Calculated properties

| Compound | Space group | Theory | Result |
|---|---|---|---|
| BeCu2SiS4 | I-42m | r2SCAN+D4 | volume of the conventional unit cell 262.4 Å³; number of atoms in the cell 16 |
| Mo2Se5 | C2/m | r2SCAN+rVV10 | volume of the conventional unit cell (Z = 8) 1245 Å³; volume per atom 22.23 Å³ |
| monoclinic La4GePS2 | P2/m | r2SCAN+rVV10 | volume of the conventional unit cell 218.8 Å³; number of atoms in the cell 8 |
| trigonal SrZn2P2 | P-3m1 | PBEsol | volume of the conventional unit cell (5 atoms) 99.18 Å³ |
| hexagonal Co2Ni2SiGe | P-6m2 | PBEsol | volume of the conventional unit cell 65.09 Å³; number of formula units Z 1 |
| cubic Ba2AuAs | Fm-3m | r²SCAN | volume of the conventional unit cell (16 atoms) 507.7 Å³ |
| orthorhombic Pd6Ag5Sb | Immm | r²SCAN | volume of the conventional unit cell 392.9 Å³; number of formula units Z 2 |
| tetragonal Ta5TiFe2 | P-4m2 | r²SCAN | volume of the conventional unit cell (8 atoms) 126.6 Å³; volume per atom 15.82 Å³ |
| monoclinic FeNb2Se4 | C2/m | r²SCAN | volume of the conventional unit cell 276.8 Å³; number of formula units Z 2; volume per atom 19.77 Å³ |
| 4H-elemental silver | P6_3/mmc | EAM (force field) | volume of the conventional unit cell (4 atoms) 68.64 Å³ |
| monoclinic Sn7Nb4O24 | C2/m | r²SCAN | volume of the conventional unit cell 861.0 Å³; number of atoms in the cell 70 |
| rhombohedral Fe3Ni2Al5 | R-3m | r²SCAN | volume of the conventional unit cell (hexagonal axes) 356.4 Å³; number of atoms in the cell 30 |
| tetragonal LiZnPO4 (lithium zinc orthophosphate) | I-4 | PBEsol | volume of the conventional unit cell (14 atoms) 165.7 Å³ |
| trigonal CsLi3Cd2Se4 | P-3m1 | r²SCAN | volume of the conventional unit cell 251.1 Å³; number of formula units Z 1 |
| tetragonal In4As2PSb | I-4 | r2SCAN+D4 | volume of the conventional unit cell 464.4 Å³; number of formula units Z 2 |
| orthorhombic Ra2PdH4 | Cmc2_1 | r²SCAN | volume of the conventional unit cell 556.4 Å³; number of atoms in the cell 28 |